Calculated properties

When electrons in Ba3Ga2Sb4 (space group C2/m) is calculated with r2SCAN + SOC (remark: The undoped crystal's own electrons and holes change the coefficient by 10 μV/K or more up to 10²⁰ per cm³ at 300 K, up to 10²⁰ at 600 K and up to 10²¹ at 900 K, and the second set's often at heavier doping and lower temperature too. Those values, of which some even have their sign reversed, hang on the overlap, and on giving electrons and holes the same relaxation time. r2SCAN can close a real gap. HSE06 gives these bands no gap), the thermoelectric power at 600 K and a carrier density of 1e+18 cm⁻³ is 0 uV/K, the thermoelectric power at 600 K and a carrier density of 1e+20 cm⁻³ is -7 uV/K and the thermoelectric power at 600 K and a carrier density of 1e+21 cm⁻³ is -20 uV/K. When electrons in the conduction band of orthorhombic SrNiC₂ (space group Amm2, orthorhombic) is calculated with HSE06 + SOC, the thermoelectric power at 600 K and a carrier density of 1e+18 cm⁻³ is -304 uV/K, the thermoelectric power at 600 K and a carrier density of 1e+19 cm⁻³ is -451 uV/K, the thermoelectric power at 600 K and a carrier density of 1e+20 cm⁻³ is -266 uV/K and the thermoelectric power at 600 K and a carrier density of 1e+21 cm⁻³ is -106 uV/K. When holes in InGa2Sb3 (space group Cc) is calculated with r2SCAN + SOC (remark: The undoped crystal's own electrons and holes change the coefficient by 10 μV/K or more up to 10¹⁸ per cm³ at 300 K, up to 10¹⁹ at 600 K and up to 10¹⁹ at 900 K, and the second set's often at heavier doping and lower temperature too. Those values, of which some even have their sign reversed, hang on the gap, and on giving electrons and holes the same relaxation time. r2SCAN usually makes a gap too narrow. HSE06 gives these bands a gap of 0.40 eV), the thermoelectric power at 600 K and a carrier density of 1e+18 cm⁻³ is -13 uV/K, the thermoelectric power at 600 K and a carrier density of 1e+19 cm⁻³ is 262 uV/K and the thermoelectric power at 600 K and a carrier density of 1e+20 cm⁻³ is 126 uV/K. We ran r2SCAN + SOC on electrons in rhombohedral Sb2Se3 (space group R-3m) (remark: The undoped crystal's own electrons and holes change the coefficient by 10 μV/K or more up to 10¹⁸ per cm³ at 300 K, up to 10¹⁹ at 600 K and up to 10¹⁹ at 900 K, and the second set's often at heavier doping and lower temperature too. Those values, of which some even have their sign reversed, hang on the gap, and on giving electrons and holes the same relaxation time. r2SCAN usually makes a gap too narrow. HSE06 gives these bands a gap of 0.19 eV) and found that its thermoelectric power at 600 K and a carrier density of 1e+19 cm⁻³ is -161 uV/K and its thermoelectric power at 600 K and a carrier density of 1e+20 cm⁻³ is -104 uV/K. We ran HSE06 + SOC on hole-type charge carriers in orthorhombic Ba₃ThSe₇ (space group Imm2, orthorhombic) and found that its thermoelectric power at 600 K and a carrier density of 1e+18 cm⁻³ is 680 uV/K, its thermoelectric power at 600 K and a carrier density of 1e+19 cm⁻³ is 482 uV/K, its thermoelectric power at 600 K and a carrier density of 1e+20 cm⁻³ is 289 uV/K and its thermoelectric power at 600 K and a carrier density of 1e+21 cm⁻³ is 113 uV/K. When electrons in the conduction band of rhombohedral ordered Mg₀.₅Hg₀.₅S (space group R3m, rhombohedral) is calculated with HSE06 + SOC, the thermoelectric power at 600 K and a carrier density of 1e+18 cm⁻³ is -356 uV/K, the thermoelectric power at 600 K and a carrier density of 1e+19 cm⁻³ is -172 uV/K and the thermoelectric power at 600 K and a carrier density of 1e+20 cm⁻³ is -54 uV/K. We ran r2SCAN + SOC on electrons in the conduction band of tetragonal Na₃AuO₂ (space group P4₂/mnm, tetragonal) and found that its thermoelectric power at 600 K and a carrier density of 1e+18 cm⁻³ is -649 uV/K, its thermoelectric power at 600 K and a carrier density of 1e+19 cm⁻³ is -452 uV/K, its thermoelectric power at 600 K and a carrier density of 1e+20 cm⁻³ is -262 uV/K and its thermoelectric power at 600 K and a carrier density of 1e+21 cm⁻³ is -115 uV/K. We ran r2SCAN + SOC on hole-type charge carriers in monoclinic RuPS (space group P2₁/c, monoclinic) (remark: The undoped crystal's own electrons and holes change the coefficient by 10 μV/K or more up to 10¹⁸ per cm³ at 600 K and up to 10¹⁹ at 900 K, and the second set's often at heavier doping and lower temperature too. Those values hang on the gap, and on giving electrons and holes the same relaxation time. r2SCAN usually makes a gap too narrow. HSE06 gives these bands a gap of 1.23 eV) and found that its thermoelectric power at 600 K and a carrier density of 1e+18 cm⁻³ is 588 uV/K, its thermoelectric power at 600 K and a carrier density of 1e+19 cm⁻³ is 456 uV/K, its thermoelectric power at 600 K and a carrier density of 1e+20 cm⁻³ is 270 uV/K and its thermoelectric power at 600 K and a carrier density of 1e+21 cm⁻³ is 133 uV/K. We ran HSE06 + SOC on electrons in the conduction band of orthorhombic CdGeAsP (space group I2₁2₁2₁, orthorhombic) and found that its thermoelectric power at 600 K and a carrier density of 1e+18 cm⁻³ is -263 uV/K and its thermoelectric power at 600 K and a carrier density of 1e+19 cm⁻³ is -107 uV/K. We ran r2SCAN + SOC on electrons in the conduction band of monoclinic Na₄B₂O₅ (space group C2/c, monoclinic) and found that its thermoelectric power at 600 K and a carrier density of 1e+18 cm⁻³ is -502 uV/K, its thermoelectric power at 600 K and a carrier density of 1e+19 cm⁻³ is -306 uV/K and its thermoelectric power at 600 K and a carrier density of 1e+20 cm⁻³ is -130 uV/K. We ran HSE06 + SOC on electrons in the conduction band of monoclinic Ag₂HgGeS₄ (space group Pc, monoclinic) and found that its thermoelectric power at 600 K and a carrier density of 1e+18 cm⁻³ is -358 uV/K, its thermoelectric power at 600 K and a carrier density of 1e+19 cm⁻³ is -174 uV/K and its thermoelectric power at 600 K and a carrier density of 1e+20 cm⁻³ is -55 uV/K. We ran HSE06 + SOC on electrons in Ga2Ge2O7 (space group C2/m) and found that its thermoelectric power at 600 K and a carrier density of 1e+18 cm⁻³ is -426 uV/K, its thermoelectric power at 600 K and a carrier density of 1e+19 cm⁻³ is -233 uV/K and its thermoelectric power at 600 K and a carrier density of 1e+20 cm⁻³ is -81 uV/K. When hole-type charge carriers in monoclinic ordered AgBSe₀.₅S₁.₅ (space group C2, monoclinic) is calculated with r2SCAN + SOC, the thermoelectric power at 600 K and a carrier density of 1e+18 cm⁻³ is 710 uV/K, the thermoelectric power at 600 K and a carrier density of 1e+19 cm⁻³ is 513 uV/K, the thermoelectric power at 600 K and a carrier density of 1e+20 cm⁻³ is 326 uV/K and the thermoelectric power at 600 K and a carrier density of 1e+21 cm⁻³ is 166 uV/K. We ran HSE06 + SOC on electrons in the conduction band of rhombohedral magnesium metastannate (MgSnO₃) (space group R3c, rhombohedral) and found that its thermoelectric power at 600 K and a carrier density of 1e+18 cm⁻³ is -438 uV/K, its thermoelectric power at 600 K and a carrier density of 1e+19 cm⁻³ is -245 uV/K and its thermoelectric power at 600 K and a carrier density of 1e+20 cm⁻³ is -88 uV/K. When electrons in the conduction band of orthorhombic Al₂Se₂S (space group Imm2, orthorhombic) is calculated with r2SCAN + SOC, the thermoelectric power at 600 K and a carrier density of 1e+18 cm⁻³ is -532 uV/K, the thermoelectric power at 600 K and a carrier density of 1e+19 cm⁻³ is -339 uV/K, the thermoelectric power at 600 K and a carrier density of 1e+20 cm⁻³ is -173 uV/K and the thermoelectric power at 600 K and a carrier density of 1e+21 cm⁻³ is -62 uV/K. When hole-type charge carriers in orthorhombic BaLaAgTe₂S (space group Cmcm, orthorhombic) is calculated with r2SCAN + SOC, the thermoelectric power at 600 K and a carrier density of 1e+18 cm⁻³ is 611 uV/K, the thermoelectric power at 600 K and a carrier density of 1e+19 cm⁻³ is 414 uV/K, the thermoelectric power at 600 K and a carrier density of 1e+20 cm⁻³ is 224 uV/K and the thermoelectric power at 600 K and a carrier density of 1e+21 cm⁻³ is 84 uV/K.